At the r²SCAN-L level, CS2 (Pbcn) (at 1.5 GPa) (remark: doubtful: it includes the strain energy of another functional's geometry) shows a H − H(P42/mnm) of -9.61 meV atom⁻¹.